First-principles data

In2Al2PAs3 in Cmmm by GGA-PBEsol => average DOS within approximately ±0.2 eV of the Fermi level 0.469 states/eV per atom
P4/mmm BaNb7O9(001)/Amm2 BaTiO3(100) by r2SCAN+rVV10 with HSE06 band edges (remark: this method failed a lab check: a barrier's change between two metals on one substrate) => Schottky barrier to the conduction band 0.39 eV, Schottky barrier to the valence band 3.13 eV
Ca2Ra2Sb2O in I4/mmm by r2SCAN+rVV10 shifted to the HSE06 gap => long-wavelength index of refraction 2.82, ε_inf 7.92, refractive index n (λ = 589 nm) 3.14, long-wavelength birefringence 0.178, 589 nm birefringence 0.105, photon energy at which the direct absorption coefficient reaches 1 μm⁻¹ 1.03 eV
Zr3NiPt2ZnIn2 in Amm2 by r²SCAN => D(E_F) 0.30 per eV per atom
Cu2La2O5 in P-1 by r2SCAN shifted to the HSE06 gap => computed absorption onset relative to the band gap 0.12 eV, photon energy at which the direct absorption coefficient reaches 10 μm⁻¹ 2.77 eV, 589 nm absorption coefficient due to k-conserving transitions 0.00 per μm, theoretical maximum power conversion efficiency of a 0.5 μm thick solar cell from direct absorption 8.2 %
GaRu4Ti5 in P4/mmm by r²SCAN => average interband ε₂ between 800 and 2500 nm 35
SnGaMo4C2 in P-6m2 by r²SCAN => 4d-projected electron count per Mo site in the occupied bands 5.2, mean energy of the filled molybdenum 4d states measured from the Fermi level -3.43 eV, 4s-projected electron count per Ga site in the occupied bands 1.1, mean energy of the filled gallium 4s states measured from the Fermi level -6.81 eV, 4p-projected electron count per Ga site in the occupied bands 2.1, mean energy of the filled gallium 4p states measured from the Fermi level -3.41 eV
PdLaNaO3 in P-1, neutral O vacancy defect (VO), under oxygen-rich conditions by r²SCAN => formation energy 2.67 eV
gold monoiodide in C2/m by rVV10 => length of lattice vector a 7.688 Å, cell parameter along the b axis 5.902 Å, length of lattice vector c 6.379 Å, density 7.519 g/cm^3, nearest-neighbor distance averaged over all atoms 2.668 Å, β (conventional cell) 98.75 °; vs observed: AuI (P42/ncm): density 8.25 g/cm³ (293 K, pycnometry)
YHBrCl in P-6m2 by r2SCAN+rVV10 => electron effective mass m_n* (density of states) 5.4 mₑ, effective DOS N_c (T = 300 K) 3.1e+20 cm⁻³, E_CB2 − E_CB1 0.02 eV, hole mass 2.6 mₑ, effective hole mass for density of states calculations 4.8 mₑ, 300 K effective density of valence-band states N_V 2.6e+20 cm⁻³
Ti2Nb2VB6 in Cmmm by r²SCAN => unscreened free-carrier plasma energy ħω_p 3.40 eV, lowest bare plasma energy over all polarisations 2.49 eV, lowest plasmon frequency 22.27 eV, percentage of solar radiation absorbed by an opaque slab 45 %, luminous transmittance T_lum for a 10 nm thin film 27 %, width of the hyperbolic region 0.00 eV
MgMn2P2O8F2 in P1 by r2SCAN+U shifted to the HSE06 gap => photon energy at which the direct absorption coefficient reaches 1 μm⁻¹ 3.26 eV, computed absorption onset relative to the band gap 0.19 eV, photon energy at which the direct absorption coefficient reaches 10 μm⁻¹ 3.78 eV, 589 nm absorption coefficient due to k-conserving transitions 0.00 per μm, theoretical maximum power conversion efficiency of a 0.5 μm thick solar cell from direct absorption 2.6 %
NpPa2K3N6 in C2/m by r2SCAN shifted to the HSE06 gap => refractive index at 589 nm approximately along c* 2.10, refractive index at 589 nm for light polarized at 4° to a 2.50, refractive index along the b axis at 589 nm 2.60
C12H13N3O6 in P2_1 by r2SCAN+rVV10 => first-neighbor distance r(H–O) 0.98 Å, first-neighbor distance r(C–H) 1.08 Å, first-neighbor distance r(O–N) 1.23 Å, first-neighbor distance r(C–N) 1.32 Å, nearest-neighbour N–N distance 1.35 Å, nearest-neighbour C–C distance 1.38 Å
TiSc2CaO6 in R3, Ti vacancy defect (VTi), growth conditions most conducive to defect formation by r2SCAN with HSE06 band edges => formation energy in the +4 charge state with the Fermi level at the valence band maximum 2.98 eV, formation energy in the +3 charge state with the Fermi level at the valence band maximum 3.54 eV, formation energy in the +1 charge state with the Fermi level at the valence band maximum 5.49 eV, formation energy in the 0 charge state with the Fermi level at the valence band maximum 6.75 eV, formation energy in the -1 charge state with the Fermi level at the valence band maximum 8.51 eV, formation energy in the -2 charge state with the Fermi level at the valence band maximum 9.97 eV
potassium hexachlorotungstate(IV) in C2/m by r2SCAN+U+rVV10 => density 3.36 g/cm^3